DFT results

At the r²SCAN+U and PBEsol+U level, tetragonal BiNiO$_{6}$Rh (P4$_{2}$nm, #102) shows a max. thickness-shear k² of 1.7 %, a maximum effective transverse piezoelectric coefficient e$_{31}$,f of 0.96 C/m² and a maximum energy harvesting figure of merit of 3.0 GPa.